First-principles data

- La₄SiBiTe₂ (P2/m): r2SCAN+rVV10 single-crystal elastic constant C44 49.0 GPa, single-crystal elastic constant C55 47.1 GPa, single-crystal elastic constant C66 34.0 GPa, single-crystal elastic constant C15 -19.3 GPa, single-crystal elastic constant C25 19.6 GPa, single-crystal elastic constant C35 -0.8 GPa
- hexagonal Li3P (P63/mmc): r2SCAN + spin-orbit coupling (remark: The undoped crystal's own electrons and holes change the coefficient by 10 μV/K or more up to 10¹⁸ per cm³ at 900 K, and the second set's often at heavier doping and lower temperature too. Those values hang on the gap, and on giving electrons and holes the same relaxation time. r2SCAN usually makes a gap too narrow. HSE06 gives these bands a gap of 1.28 eV) intrinsic a-axis thermopower at 600 K -331 μV K⁻¹, intrinsic a-axis thermopower at 900 K -192 μV K⁻¹, Seebeck coefficient along c at zero doping and T = 600 K -823 μV K⁻¹, Seebeck coefficient along c at zero doping and T = 900 K -585 μV K⁻¹
- NaZnSH (R-3m), on the lattice of NaZnSeH: r²SCAN frequency of the lowest Γ-point optical mode (negative values denote imaginary frequencies) 53.66 cm⁻¹, ε∞ (isotropic average) 4.090, static refractive index n(0) averaged over directions 2.022, extraordinary minus ordinary refractive index -0.213
- Zr2NiAl (Pmm2): PET-OMat-S (machine-learned potential) frequency of the lowest Γ-point optical mode (negative values denote imaginary frequencies) 74.94 cm⁻¹